Simulation summary

AgI [F-43m] by PBE0 -> static k value 6.4 [experiment: static permittivity 10 (sphalerite)]
Al₂MgSe₄ [I4̄2m, No. 121], (001) biaxial strain, ε = +1.5% by DFT (PBEsol) -> static k value 8.4
Ag₂CuPS₄ [I4̄, No. 82] by DFT (r2SCAN) -> static k value 9.9
BeO [P42/mnm], +4.5% uniaxial strain along [100] by DFT (PBEsol) -> static k value 7.2 [experiment: unstrained BeO (P63mc): static permittivity 6.9 (ceramic, 97% BeO)]
AgCs₂I [P4/mmm, No. 123] by DFT (PBEsol) -> static k value 8.8
GeO₄Zr [Cmmm, No. 65], (001) biaxial strain, ε = +1.5% by DFT (PBEsol) -> static k value 26.6
ordered Sn₀.₅Ge₀.₅S₂ [Pc, No. 7] by DFT (r2SCAN) -> static k value 8.6
hexagonal SZn by hybrid DFT (HSE06) -> static k value 8.2 [experiment: SZn (β, F-43m): static permittivity 8.3]